DFT results

Pd2RbSe3 (P-3m1) was studied in r2SCAN + spin-orbit coupling, where its valence-band spin splitting equals 0.00 meV, its valence-band spin-splitting coefficient α equals 0.00 eV Å, its CB spin splitting equals 0.00 meV and its conduction band spin splitting parameter αc equals 0.00 eV Å.